First-principles data

Si: silicon with 1 Pd and 2 H added, and 1 Si removed, in charge state −1, structure b4d313 was studied in PBEsol, where its energy relative to the initial configuration equals 0.30 eV.